First-principles data

CrRh5 in Cmmm, orthorhombic / r²SCAN / energy above hull 1 meV/atom / cohesive energy 5.22 eV/atom / states at Fermi level 0.97 per eV per atom / unenhanced Sommerfeld coefficient 13.68 mJ/(mol K²) / density 11.52 g/cm³
Cr3Si-type Nb3Sb, at 4 GPa / PBEsol+DMFT / electronic heat capacity coefficient γ 3.964 mJ/(mol K²); vs experiment: Nb3Sb (A15, Pm-3n) at ambient pressure: Sommerfeld coefficient = 4.4 mJ/(mol K²) (heat capacity)